Calculated properties

SnSb (Cmcm) / r2SCAN+rVV10 / magnetic moment: 0.00 μB per formula unit